DFT results

Hf5Sb3 in P63/mcm, (10-11) surface | DFT (r2SCAN) | γ_surf: 1.21 J m⁻²